Simulation summary

formula & space group & system & functional & remark & result & lab value \\
\hline
CaY2HfO6 & R3 & - & DFT (r2SCAN) & - & G-modulus 66.4 GPa; elastic modulus 172 GPa; Poisson ratio 0.30; theoretical density 5.86 g/cm³; bulk modulus B 138 GPa; universal elastic anisotropy index 0.25 & - \\
MgCd3O4 & Cmmm & - & r2SCAN + SOC & The undoped crystal's own electrons and holes change the coefficient by 10 μV/K or more up to 10¹⁸ per cm³ at 600 K and up to 10¹⁹ at 900 K, and the second set's often at heavier doping and lower temperature too. Those values, of which some even have their sign reversed, hang on the gap, and on giving electrons and holes the same relaxation time. r2SCAN usually makes a gap too narrow. HSE06 gives these bands a gap of 1.33 eV & n_i at 300 K 8.2e+14 per cm³; n_i at 600 K 3.9e+17 per cm³; n_i at 900 K 3.9e+18 per cm³ & - \\
Bi3FeO7 & P21 & - & r2SCAN+U & - & centroid of the Bi-projected phonon DOS 117 cm^-1; centroid of the Fe-projected phonon DOS 224 cm^-1; centroid of the O-projected phonon DOS 368 cm^-1 & - \\
CaIrAl2 & Pnma & - & DFT (r2SCAN) & - & G-modulus 49.3 GPa; elastic modulus 128 GPa; Poisson ratio 0.30; theoretical density 6.26 g/cm³; bulk modulus B 103 GPa; universal elastic anisotropy index 0.70 & - \\
CaIrIn & P-62m & - & DFT (r2SCAN) & - & ε_2^inter(0.5 eV) 58; ε_2^inter(0.75 eV) 34; ε_2^inter(1 eV) 36; ε_2^inter(1.25 eV) 35; ε_2^inter(1.5 eV) 26; ε_2^inter(2 eV) 20 & - \\
SbSe & C2/m & - & r2SCAN+rVV10 & - & CIELAB lightness 71; a* value 0.00; CIE b* -3; colour coordinate C* (CIELAB) 3 & - \\
Mo4B2SnGe & P-6m2 & - & DFT (LDA) & - & cell volume per atom 13.7 Å³ per atom & - \\
fcc Cu(110) covered by cubic FeCo(110) & - & - & r2SCAN+rVV10 & - & W_sep 3.46 J/m2; minimum interfacial distance 2.39 angstrom; CPD 0.368 eV & - \\
Ba8V7O22 & C2/m & - & r2SCAN+U & - & Ba root mean square displacement (1D RMSD) at 298 K 0.093 angstrom; V root mean square displacement (1D RMSD) at 298 K 0.072 angstrom; O root mean square displacement (1D RMSD) at 298 K 0.109 angstrom & - \\
Co6GaB2 & Immm & - & DFT (r2SCAN) & - & closest B–B contact distance 1.78 angstrom; distance between the nearest cobalt and boron atoms 2.01 angstrom; distance between the nearest cobalt and gallium atoms 2.31 angstrom & - \\
Hg2Tl2Se & R-3m & - & r2SCAN+rVV10 & - & DOS at E_F with SOC 0.13 per eV per atom & - \\
Fe3Al & P63/mmc & - & r2SCAN + SOC & - & magnetic polarization J (spin only) 1.76 T & Fe3Al (Fm-3m): saturation magnetisation = 1.1 T (293 K) \\
NdCrOS2 & C2/m & at 300 K & DFT (r2SCAN) & - & third-order force as a percentage of the second-order force for classical thermal displacements 15; percentage share of four-phonon interactions in the scattering of heat-conducting phonons 4; wave-like tunneling share of κ_L in percent 2 & - \\
GeSSe & Pmm2 & 2D slab, 3 layers & HSE06+D3 & - & energy of cleavage 0.20 J/m2 & - \\
ZrNb3Mn8 & Cm & - & DFT (r2SCAN) & - & incompressibility 98 GPa & - \\
Co2PdZn2 & P4/nmm & - & r2SCAN+DMFT at 600 K with a fixed double counting, paramagnetic & - & computed paramagnetic-phase band gap from dynamical mean-field theory 0.0 eV; largest DMFT instantaneous local moment m_inst along the spin quantisation axis 1.65 μB; maximum persistent local magnetic moment along one axis in the paramagnetic state (DMFT) 1.02 μB & - \\
CaLaSn & I4/mmm & - & DFT (r2SCAN) & - & real part of the dielectric constant at a wavelength of 633 nm 4.5; optical dielectric constant (imaginary part, 633 nm) 17 & - \\
Gd2S3-type Y2O3 & - & - & DFT (r2SCAN) & - & axial strain ε_a (%) at a volume strain of 1% 0.27; axial strain ε_b (%) at a volume strain of 1% 0.23; percentage change in lattice constant c for a volume change of 1% 0.50 & - \\
Ca6BiO6 & I4/mmm & - & DFT (r2SCAN) & - & plasma energy (minimum over polarisation directions) 0.07 eV; ratio of the second-largest to the largest principal plasma energy 1; fraction of incident solar radiation absorbed by a flat surface 42 %; light transmittance τ_v of a layer of thickness 10 nm under daylight illumination 98 %; LSPR quality factor −ε′/ε″ (λ = 633 nm) 0.53; R(633 nm) 67 % & - \\
chalcopyrite AgAlTe2 & - & hole carriers & HSE06 + SOC & - & S (900 K, doping 1e+18 cm⁻³) 633 μV/K; S (900 K, doping 1e+19 cm⁻³) 436 μV/K; S (900 K, doping 1e+20 cm⁻³) 251 μV/K; S (900 K, doping 1e+21 cm⁻³) 103 μV/K & - \\
NaPd2H & Fd-3m & - & optB88-vdW & - & lowest optical phonon frequency at Γ (imaginary shown as negative) 15.55 cm^-1 & - \\
matlockite-type BaFCl & P4/nmm & +3.6% shear strain between [001] and [110] & PET-MAD-S 1.6 (machine-learned potential) & - & lowest optical phonon frequency at Γ (imaginary shown as negative) 80.45 cm^-1 & - \\
Ag on Si(111) & - & - & DFT (r2SCAN) & - & specific interface energy γ_i 0.678 J/m2 & - \\
Sc2Zr2Ag & I4/mmm & - & DFT (r2SCAN) & - & lattice parameter a 3.216 angstrom; c lattice constant 21.37 angstrom; theoretical density 5.713 g/cm³; mean nearest-neighbour distance 3.077 angstrom; min. internuclear distance 2.985 angstrom & - \\
KCrSnSe4 & Pm & - & hybrid DFT (HSE06) & - & computed E_g^dir 1.54 eV; computed E_gap with SO coupling 1.05 eV & - \\
Sc6As3TeS2 & C2/m & - & DFT (r2SCAN) & - & stiffness coefficient c46 -7.9 GPa & - \\
Ga2TeSe & P3m1 & 2D slab, 3 layers & PBE0@PBE & doubtful & surface electron affinity 3.25 eV & - \\
C6H8N2OS & P21/c & - & r2SCAN+rVV10 shifted to the HSE06 gap & - & energy at which direct absorption first reaches 1 per micrometre 4.51 eV; computed absorption onset energy minus bandgap 0.10 eV; energy at which direct absorption first reaches 10 per micrometre 4.60 eV; direct absorption coefficient at 589 nm 0.00 per μm; theoretical maximum power conversion efficiency of a 0.5 μm thick solar cell from direct absorption 0.0 % & - \\
Sr4N2ClF & R-3m & - & DFT (r2SCAN) & - & formation energy relative to the convex hull 4 meV per atom; E_coh 4.24 eV atom⁻¹; theoretical density 4.31 g/cm³ & - \\
RuGa2 & Fddd & - & WC & - & cell volume per atom 14.1 Å³ per atom & - \\
VOTe & Pmmn & - & hybrid DFT (HSE06) & - & computed E_g 0.00 eV & - \\
Zr2CuGe & P21/m & - & DFT (r2SCAN) & - & incompressibility 134 GPa & - \\